Simulation summary

[DFT (r2SCAN)] Rb2CmO3 in C2/m, No. 12: enthalpy of formation = -2.21 eV/atom
[r2SCAN+rVV10] Ag4ICl8 in C2/m, No. 12: mean Bader basin volume V_Bader of Ag = 18.4 Å3, mean Bader basin volume V_Bader of I = 28.5 Å3, mean Bader basin volume V_Bader of Cl = 28.2 Å3
[r2SCAN+SOC] ordered BaAl2Si1.5Ge0.5 in P-4m2, No. 115, V_Al× (site 1 of 3), 30 atoms per supercell: density of states within about 0.4 eV of the Fermi energy = 0.264 states/eV per atom
[r2SCAN with spin–orbit coupling] HfCu2Te3 in C2/m, No. 12, holes (remark: The undoped crystal's own electrons and holes change the coefficient by 10 μV/K or more up to 10¹⁹ per cm³ at 300 K, up to 10¹⁹ at 600 K and up to 10²⁰ at 900 K, and the second set's often at heavier doping and lower temperature too. Those values, of which some even have their sign reversed, hang on the gap, and on giving electrons and holes the same relaxation time. r2SCAN usually makes a gap too narrow. HSE06 gives these bands a gap of 0.41 eV): maximum power factor divided by relaxation time at 600 K with a Seebeck coefficient magnitude of at least 100 μV/K = 7.3 ×10¹⁰ W/(m K² s), maximum power factor divided by relaxation time at 900 K with a Seebeck coefficient magnitude of at least 100 μV/K = 14 ×10¹⁰ W/(m K² s)
[r2SCAN+rVV10] TcCs6P4 in P63mc, No. 186: minimum Tc–P interatomic distance = 2.26 Å, minimum Cs–P interatomic distance = 3.49 Å
[r2SCAN+rVV10] metatelluric acid in P21/c, No. 14: mean Bader charge on hydrogen atoms = 0.65 e, mean Bader charge on tellurium atoms = 3.52 e, mean Bader charge on oxygen atoms = -1.20 e
[hybrid DFT (HSE06)] ZrMnNaS3 in Cmcm, No. 63: calculated band gap in one spin channel = 1.87 eV
[r2SCAN+rVV10] LuSeI in Pmmn, No. 59: mean Bader charge on lutetium atoms = 1.92 e, mean Bader charge on selenium atoms = -1.28 e, mean Bader charge on iodine atoms = -0.64 e
[DFT (r2SCAN)] Zn5Mg in Cmmm, No. 65: enthalpy of formation = -0.01 eV/atom
[BEEF-vdW] Hf2WPd in P4/mmm: softest optical mode frequency at q = 0 (negative if unstable) = 92.89 cm⁻¹
[DFT (r2SCAN)] Na3ScSb2S6 in C2/m: hole effective mass m_h* at 2° from [100] = 0.25 m_0, hole effective mass along [010] = 0.63 m_0, effective mass of holes at 2° to the ab-plane normal = 2.3 m_0
[DFT (r2SCAN)] Sc4HfIn5 in P4/mmm: slope of ln(magnetic moment) vs. ln(volume) = 0.59, bulk modulus = 77.8 GPa
[r2SCAN with HSE06 band edges] CaSr2O3 in P-3m1, No. 164, La_Ca, optimal growth conditions for forming the defect (remark: further charges may be stable): formation energy with the Fermi level at midgap = -1.69 eV
[DFT (r2SCAN)] GaPt2Mg in I4/mmm, No. 139: lightness (L*) = 77, a* = 9, CIELAB b* (+ yellow, − blue) = 4, C* value in CIELAB color space = 10
[DFT (r2SCAN)] CuRuLa in Imma, No. 74: elastic tensor component C11 = 133 GPa, elastic tensor component C12 = 121 GPa, elastic tensor component C13 = 99.9 GPa, elastic tensor component C22 = 175 GPa, elastic tensor component C23 = 89.8 GPa, elastic tensor component C33 = 137 GPa
[hybrid DFT (HSE06)] BaHSBr in P63mc, No. 186, at the lattice parameters of BaHSI: calculated band gap = 4.93 eV